Simulation summary

Lu3RhAg2Al3 [P-62m] by r²SCAN -> volume of the conventional unit cell 176.9 Å³, number of formula units Z 1, volume per atom 19.66 Å³